Calculations on monoclinic La6P3OS2 (space group C2/m, #12) with r²SCAN+rVV10 yield a C46 of -7.7 GPa.
Calculations on electrons in Bi3ScS6 (space group R-3) with r²SCAN + SOC (remark: The undoped crystal's own electrons and holes change the coefficient by 10 μV/K or more up to 10¹⁸ per cm³ at 900 K, and the second set's often at heavier doping and lower temperature too. Those values hang on the gap, and on giving electrons and holes the same relaxation time. r2SCAN usually makes a gap too narrow. HSE06 gives these bands a gap of 1.78 eV) yield a S (900 K, doping 1e+18 cm⁻³) of -685 μV/K, a S (900 K, doping 1e+19 cm⁻³) of -502 μV/K, a S (900 K, doping 1e+20 cm⁻³) of -303 μV/K and a S (900 K, doping 1e+21 cm⁻³) of -104 μV/K.
With HSE06+BSE, we obtain for trigonal CsRbCdFeH6 (space group P3m1, #156) (on the lattice of CsRbMgFeH6) an optical gap (lowest bright exciton) of 2.962 eV.
Calculations on monoclinic Ba4AlInSn2Sb2 (space group Pm, #6) (on the lattice of Ba4AlInSn2As2) with TASK yield an average DOS within approximately ±0.2 eV of the Fermi level of 0.062 states/eV per atom.
Calculations on tetragonal LiBeAs (space group P4/nmm, #129) with r2SCAN yield an average Bader charge of Li of 0.89 e, an average Bader charge of Be of 1.57 e and an average Bader charge of As of -2.45 e.
With r²SCAN+rVV10, we obtain for trigonal La2O2Se (space group P-3m1, #164) a formation energy from the elements of -3.4 eV per atom.
Calculations on the (110) surface of Cu2Ga2TeSe3 (space group C2) (ending in Cu over Se, from the bulk band edges) with r2SCAN yield a conduction band minimum below the vacuum level of 4.3 eV.
Calculations on tetragonal CaCd2As2 (space group I4/mmm, #139) with r2SCAN yield a mass density of 5.731 g/cm3, a nearest-neighbor distance averaged over all atoms of 2.904 angstrom, a length of lattice vector a of 4.188 angstrom, a length of lattice vector c of 13.70 angstrom and a ⟨d⟩ from the Cd site to its 8 NNs of 2.876 angstrom. When CaCd2As2 (CaAl2Si2 type, P-3m1) is measured, the density is 5.74 g/cm³ (X-ray density, X-ray diffraction).
Calculations on Ti2V8GeSi5 (space group P1) with PBEsol (remark: doubtful: it relaxed to a cell whose proportions differ from the given one's by over 8%) yield an average DOS within approximately ±0.4 eV of the Fermi level of 0.806 states/eV per atom.
With r²SCAN+rVV10, we obtain for rhombohedral CdSn2As2 (space group R3m, #160) a formation energy from the elements of -0.1 eV per atom.
Calculations on La3NiGa3Ge2 (space group P-62m) with r2SCAN yield a 4p-projected electron count per Ge site in the occupied bands of 2.7 and an EF-referenced center of mass of the occupied Ge 4p partial DOS of -2.14 eV.
Calculations on orthorhombic Na2Mo2O7 (space group Cmce, #64) with r²SCAN + SOC yield an electronic band gap at the r2SCAN+SOC level of 3.49 eV.